Simulation summary

MgFe(CO3)2 in P-1, no. 2, at 600 kelvin | r²SCAN+U | 50% thermal conductivity accumulation frequency: 120 1/cm | 90% thermal conductivity accumulation frequency: 268 1/cm
CdGa4Sb4Se in R3m, at 600 K | r²SCAN+rVV10 | 50% thermal conductivity accumulation frequency: 40 1/cm | 90% thermal conductivity accumulation frequency: 85 1/cm
beta-Li3PO4 in Pmn21, at 300 K | DFT (r2SCAN) | 50% thermal conductivity accumulation frequency: 97 1/cm | 90% thermal conductivity accumulation frequency: 182 1/cm
Mg2NiTa2O8 in C2/c, at 300 K | r²SCAN+U | 50% thermal conductivity accumulation frequency: 58 1/cm | 90% thermal conductivity accumulation frequency: 248 1/cm
Sr2Hf3S8 in C2/m, at 600 K | r²SCAN+rVV10 | 50% thermal conductivity accumulation frequency: 34 1/cm | 90% thermal conductivity accumulation frequency: 104 1/cm
Rb6OTe2 in P-3m1, no. 164, at 300 kelvin | r²SCAN+rVV10 | 50% thermal conductivity accumulation frequency: 30 1/cm | 90% thermal conductivity accumulation frequency: 76 1/cm
Ag2P2O7 in C2/c, no. 15, at 600 kelvin | DFT (r2SCAN) | 50% thermal conductivity accumulation frequency: 43 1/cm | 90% thermal conductivity accumulation frequency: 218 1/cm
Ba2Mg2CuP3 in P63/mmc, at 600 K | DFT (r2SCAN) | 50% thermal conductivity accumulation frequency: 70 1/cm | 90% thermal conductivity accumulation frequency: 209 1/cm
Y2CuB4O10 in P21/c, at 600 K | DFT (r2SCAN) | 50% thermal conductivity accumulation frequency: 80 1/cm | 90% thermal conductivity accumulation frequency: 611 1/cm
ZnBeS2 in Cm, no. 8, at 300 kelvin | DFT (r2SCAN) | 50% thermal conductivity accumulation frequency: 56 1/cm | 90% thermal conductivity accumulation frequency: 143 1/cm
antifluorite Li6CoO4, at 600 kelvin | r²SCAN+U | 50% thermal conductivity accumulation frequency: 97 1/cm | 90% thermal conductivity accumulation frequency: 367 1/cm
Mg7FeSi4O16 in P-1, no. 2, at 300 kelvin | r²SCAN+U | 50% thermal conductivity accumulation frequency: 95 1/cm | 90% thermal conductivity accumulation frequency: 221 1/cm